Simulation summary

| crystal | space group | theory | ρλ figure of merit along the worst transport axis [×10⁻¹⁶ Ω m²] |
|---|---|---|---|
| Sc₄RhPd₂In | R3̄m, no. 166 | r²SCAN | 19.7 |
| MgZn₂Ga₂ | I4/mmm, no. 139 | r²SCAN | 20.3 |